* InSn₂Sb (R3m, rhombohedral): r2SCAN conventional cell volume (hexagonal axes) 424.9 Å³, number of formula units Z 3
* double perovskite Sr₂YTaO₆: LDA conventional cell volume (Z = 2) 269.8 Å³
* MoPdNi₂Ge₂ (P4mm, tetragonal): HSE06 conventional cell volume (Z = 1) 80.49 Å³
* CaHgOCl₂ (C2/m, monoclinic): r2SCAN+rVV10 conventional cell volume (Z = 4) 435.6 Å³
* Ag₃Cu₄ (I4/mmm, tetragonal): PBEsol conventional cell volume (14 atoms) 190.9 Å³
* Cs2PdI6 (Fm-3m): PET-OMat-S (machine-learned potential) conventional cell volume (Z = 4) 1582 Å³, volume per atom 43.95 Å³
* LaLuO₃ (C2/m, monoclinic): MACE-MPA-0 (machine-learned potential) conventional cell volume 296.0 Å³, number of atoms in the cell 20, volume per atom 14.80 Å³
* BaCaSi (Pnma): r2SCAN+rVV10 conventional cell volume 391.2 Å³, number of atoms in the cell 12
* Ru4GeSi3 (R3): rSCAN conventional cell volume (hexagonal axes) 321.8 Å³, number of atoms in the cell 24
* anti-NiAs-type NbN: PBEsol conventional cell volume 42.07 Å³, number of atoms in the cell 4, volume per atom 10.52 Å³
* Ta₂NiPtSi₂ (P4̄m2, tetragonal): PET-OMat-S (machine-learned potential) conventional cell volume 98.73 Å³, number of formula units Z 1, volume per atom 16.46 Å³
* ordered Cd₀.₂Hg₀.₈Se (Imm2, orthorhombic): PBEsol conventional cell volume (20 atoms) 577.4 Å³
* ZrReSi (P6̄2m, hexagonal): r2SCAN conventional cell volume 144.1 Å³, number of atoms in the cell 9
* AgIn₅ (P4/mmm, tetragonal): MACE-MPA-0 (machine-learned potential) conventional cell volume (6 atoms) 151.6 Å³, volume per atom 25.27 Å³
* In₂Al₂PAs₃ (Pmm2, orthorhombic): MACE-MPA-0+D3(BJ) (machine-learned potential) conventional cell volume 198.0 Å³, number of atoms in the cell 8
* CoNi₃Cu₃ (Cm, monoclinic): r2SCAN conventional cell volume 153.5 Å³, number of atoms in the cell 14
* Sn2Ge5Si (R3m): PW91 conventional cell volume (hexagonal axes) 647.6 Å³, number of formula units Z 3, volume per atom 26.98 Å³
* VFe3N (P4/mmm): r2SCAN conventional cell volume 54.60 Å³, number of atoms in the cell 5
* Fe5NiO8 (F-43m): SevenNet-l3i5 (machine-learned potential) conventional cell volume 628.1 Å³, number of formula units Z 4, volume per atom 11.22 Å³
* MgSbSe₃ (R3̄, rhombohedral): rev-vdW-DF2 conventional cell volume (hexagonal axes, 30 atoms) 797.6 Å³
* YSc₄InN₆ (C2/m, monoclinic): MACE-MPA-0+D3(BJ) (machine-learned potential) conventional cell volume 286.1 Å³, number of formula units Z 2, volume per atom 11.92 Å³
* CsVAs₂Te₇ (C2, monoclinic): PET-OMat-S (machine-learned potential) conventional cell volume (Z = 2) 931.3 Å³
* Mn₃OF₅ (C2/m, monoclinic): r2SCAN+U conventional cell volume 449.6 Å³, number of formula units Z 4
* La₂Ru₃Pt (R3̄m, rhombohedral): r2SCAN conventional cell volume (hexagonal axes, 18 atoms) 343.8 Å³, volume per atom 19.10 Å³